Calculated properties

DFT (PBEsol) run on TmZnAl in No. 194 finished: unit cell volume (Z = 2) = 118.8 Å³, volume per atom = 19.81 Å³
r2SCAN0 run on eitelite Na2Mg(CO3)2 finished: cell volume V (hexagonal axes) = 335.9 Å³, number of formula units Z = 3, volume per atom = 10.18 Å³
DFT (r2SCAN) run on LiZn6Mo16TcO56 in No. 1 finished: cell volume V (80 atoms) = 1450 Å³
rev-vdW-DF2 run on 3R-WS2 in R3m finished: unit cell volume (hexagonal axes) = 161.8 Å³, number of atoms in the cell = 9
PBE+D3 run on delafossite silver aluminium oxide in No. 166 finished: volume of the conventional unit cell (hexagonal axes, 12 atoms) = 133.7 Å³, volume per atom = 11.14 Å³
PET-MAD-S 1.6 (machine-learned potential) run on spinel MgAl2Se4 finished: cell volume = 1243 Å³, number of atoms in the cell = 56
r2SCAN+rVV10 run on Mg2Zn3O5 in No. 8 finished: unit-cell volume (20 atoms) = 234.3 Å³
r2SCAN+rVV10 run on TiMo3S2Te6 in No. 156 finished: conventional cell volume (12 atoms) = 287.5 Å³, volume per atom = 23.96 Å³
DFT (r2SCAN) run on Fe4Ge in No. 87 finished: volume of the conventional unit cell (Z = 2) = 121.5 Å³
PET-OMAD-S (machine-learned potential) run on Ta2Nb2CN in No. 156 finished: unit cell volume = 80.80 Å³, number of atoms in the cell = 6, volume per atom = 13.47 Å³
PET-OMat-S (machine-learned potential) run on MgLaCu2 in Fm-3m finished: unit cell volume = 327.0 Å³, number of formula units Z = 4
DFT (r2SCAN) run on Pt12Co2Ni in I4/m finished: unit-cell volume (30 atoms) = 439.8 Å³, volume per atom = 14.66 Å³
hybrid DFT (HSE06) run on Mn2Bi in No. 129 (remark: not the ground state) finished: volume of the unit cell = 133.6 Å³, number of atoms in the cell = 6
r2SCAN+rVV10 run on Fr5CuSb2 in No. 166 finished: unit cell volume (hexagonal axes) = 1092 Å³, number of formula units Z = 3
r2SCAN+D3(BJ) run on BiZnPTe in No. 166 finished: volume of the conventional unit cell (hexagonal axes, 24 atoms) = 618.7 Å³, volume per atom = 25.78 Å³
DFT (PBE) run on Ru3Os in No. 44 finished: conventional cell volume = 111.1 Å³, number of atoms in the cell = 8
DFT (r2SCAN) run on Cu4Au3Al in No. 123 finished: volume of the unit cell = 113.2 Å³, number of formula units Z = 1
PET-MAD-S 1.6 (machine-learned potential) run on Au3Ag4Cu2In3 in No. 156 finished: conventional cell volume = 215.6 Å³, number of atoms in the cell = 12
PET-MAD-S 1.6 (machine-learned potential) run on RbSnAs in No. 156 finished: unit-cell volume = 100.4 Å³, number of atoms in the cell = 3
rigid-ion Morse (force field) run on BaSr2TiSn2O9 in No. 156 finished: unit cell volume (15 atoms) = 197.9 Å³, volume per atom = 13.19 Å³
r2SCAN+rVV10 run on Al2TeSe2 in I41md finished: conventional cell volume = 564.0 Å³, number of atoms in the cell = 20, volume per atom = 28.20 Å³
DFT (r2SCAN) run on NbNiGe2Si2 in No. 5 finished: conventional cell volume = 178.0 Å³, number of formula units Z = 2, volume per atom = 14.83 Å³
vdW-DF2 run on K2ZnTe2 in Ibam finished: volume of the conventional unit cell (20 atoms) = 773.0 Å³
SevenNet-l3i5 (machine-learned potential) run on Zr2Hf3Ir in No. 166 finished: volume of the conventional unit cell (hexagonal axes, 18 atoms) = 386.6 Å³
PET-OMAD-S (machine-learned potential) run on In2AlP3 in No. 44 finished: unit cell volume = 283.0 Å³, number of formula units Z = 2
DFT (PBE) run on HfTiC2 in P4/nmm finished: unit cell volume = 92.18 Å³, number of formula units Z = 2
SevenNet-0 (machine-learned potential) run on Pb3SnSe4 in No. 12 finished: unit cell volume = 473.1 Å³, number of formula units Z = 2
PET-OMat-S+D3(BJ) (machine-learned potential) run on RbKAuAs in Ama2 finished: unit cell volume = 484.6 Å³, number of formula units Z = 4
PET-OMat-S (machine-learned potential) run on AgCuAs2S2 in No. 31 finished: unit-cell volume = 261.0 Å³, number of formula units Z = 2, volume per atom = 21.75 Å³
DFT (r2SCAN) run on Pd3CuZn5 in No. 12 finished: unit-cell volume (36 atoms) = 492.5 Å³
DFT (r2SCAN) run on TaWC2 in No. 194 finished: cell volume V = 87.92 Å³, number of formula units Z = 2, volume per atom = 10.99 Å³
SevenNet-l3i5 (machine-learned potential) run on Sc4InGeC2 in No. 187 finished: cell volume V (8 atoms) = 141.9 Å³